DFT results

We ran DFT-r2SCAN on Ta5VSb2 (P-4m2) and found that its bulk modulus B_0 is 196 GPa.

We ran DFT-HSE06 on RbFeS2 (Immm) and found that its calculated electronic band gap is 2.4 eV.

We ran DFT-PBEsol on TaSi5C6 (P3m1) and found that its lowest q = 0 optical phonon frequency ν_opt (minus sign if imaginary) is 32.93 1/cm.

We ran r²SCAN+rVV10 on CsRb2Ag3Sb2 (R-3m) and found that its V_zz(Cs) is -2.11 ×10²¹ V/m², its quadrupole asymmetry parameter for cesium is 0.00, its Cs quadrupolar coupling constant C_Q (absolute value) is 0.175 MHz, its highest NQR transition frequency for Cs is 0.037 MHz, its V_zz(Rb) is 3.35 ×10²¹ V/m² and its quadrupole asymmetry parameter for rubidium is 0.00.

We ran HSE06 + spin-orbit coupling on electrons in ZnGaAlTe4 (I-4) and found that its maximum S²σ/τ at room temperature is 4.5 ×10¹⁰ W/(m K² s), its maximum S²σ/τ at 600 K is 18 ×10¹⁰ W/(m K² s) and its maximum S²σ/τ at 900 K is 37 ×10¹⁰ W/(m K² s).

When ScVF7 (Cmcm) is calculated with DFT-HSE06, the high-frequency dielectric constant is 2.49, the real part of the refractive index is 1.58, the optical anisotropy Δn is 0.029, the below-bandgap Fresnel reflectance is 0.050 and the electronic polarisability is 9.05 Å³ per formula unit.

When Ac3Ga2CrO9 (P-3m1) is calculated with r²SCAN+U, the splitting between the top valence band and the next same-spin band is 0.03 eV.

When Nd3Ag4Sn4 (Immm) is calculated with DFT-r2SCAN, the V_zz(Ag) is -3.09 ×10²¹ V/m² and the quadrupole asymmetry parameter for silver is 0.38.

When NbCo2 (P6_3/mmc) (-3% biaxial strain in the (10-10) plane) is calculated with DFT-PBEsol (remark: doubtful), the elastic strain energy is 34.49 meV atom⁻¹.

When RhZnGa2 (Cmcm) is calculated with DFT-r2SCAN, the unscreened free-carrier plasma energy ħω_p is 5.61 eV, the minimum unscreened ħω_p over polarizations is 4.08 eV, the lowest-energy plasmon is 16.23 eV, the plasmonic figure of merit −ε′/ε″ at 633 nm is 0.13, the solar absorptance α_s (opaque) is 42 % and the visible light transmittance of a 10 nm film is 30 %.

When LaY2Pt9 (R-3m) is calculated with DFT-r2SCAN, the elastic modulus c11 is 288 GPa, the elastic modulus c12 is 147 GPa, the elastic modulus c13 is 125 GPa, the elastic modulus c33 is 299 GPa, the elastic modulus c44 is 49.8 GPa and the elastic modulus c14 is 13.2 GPa.

When Y2TcO5 (I4/m) is calculated with DFT-r2SCAN, the magnetic moment per atom is 0.0 μB per atom.

We ran DFT-r2SCAN on CaAgF4 (I41/a) and found that its electron band mass is 27.00 m₀.

We ran PBEsol+DMFT on CrCuTe4 (P2/m) (-1.5% biaxial strain in the (100) plane) and found that its long-time d-shell moment in the paramagnet (maximum over sites) is 3.324 Bohr magnetons and its largest equal-time local magnetic moment of any d shell is 3.549 Bohr magnetons.

When YAu2Si (Pnma) is calculated with DFT-r2SCAN, the average interband dielectric loss factor ε″ over the 800–2500 nm band is 22.

When NaCuTiSeS2 (Cmcm) is calculated with DFT-r2SCAN, the shortest Cu–S distance is 2.23 Å, the shortest Cu–Se distance is 2.38 Å, the shortest Ti–S distance is 2.47 Å and the shortest Na–Se distance is 2.99 Å.

We ran r²SCAN+rVV10 on Rb4GeSiSe6 (Cm) and found that its number of electrons in occupied 4p states per Rb atom is 6.0, its occupied Rb 4p band center relative to the valence band maximum is -10.31 eV, its number of electrons in occupied 4s states per Ge atom is 1.3, its occupied Ge 4s band center relative to the valence band maximum is -9.26 eV, its number of electrons in occupied 4p states per Ge atom is 2.3 and its number of electrons in occupied 3p states per Si atom is 2.3.

When Cs2CuBr7 (I4/mmm) is calculated with DFT-HSE06, the calculated electronic band gap is 1.2 eV.

When holes in Mg2B24C (P-4n2) is calculated with HSE06 + spin-orbit coupling, the S (900 K, doping 1e+18 cm⁻³) is 756 μV/K, the S (900 K, doping 1e+19 cm⁻³) is 557 μV/K, the S (900 K, doping 1e+20 cm⁻³) is 360 μV/K and the S (900 K, doping 1e+21 cm⁻³) is 165 μV/K.

When BaGeO2 (P-1) is calculated with DFT-r2SCAN, the enthalpy of formation is -2.3 eV per atom.

We ran DFT-r2SCAN on Ba2Ga7Ge (P-4m2) and found that its minimum Ga–Ga interatomic distance is 2.60 Å, its shortest Ga–Ge distance is 2.67 Å and its shortest Ba–Ga distance is 3.51 Å.

We ran DFT-r2SCAN on Ba6ZrO8 (Fm-3m) (at 300 K) and found that its phonon thermal conductivity (κ_ph) is 1.8 W m⁻¹ K⁻¹, its isotopically pure lattice thermal conductivity is 1.8 W m⁻¹ K⁻¹, its lattice thermal conductivity κ_L for 100 nm grains is 1.5 W m⁻¹ K⁻¹, its lattice component of thermal diffusivity is 1.0 mm²/s, its volumetric heat capacity at constant volume is 1.79 MJ/(m³ K) and its heat-capacity-weighted anharmonic phonon linewidth as a percentage of frequency is 6.3.

When Ag6PdF8 (P-31m) is calculated with DFT-r2SCAN, the antiferromagnetic-to-paramagnetic transition temperature is 8.6 K, the magnetic transition temperature from mean-field theory (MFT) is 11 K, the Weiss constant θ is -6.5 K and the energy span of the magnon dispersion is 3.0 meV.

When UO2At (Cmcm) is calculated with r²SCAN+rVV10, the volume per atom is 24 Å³ per atom.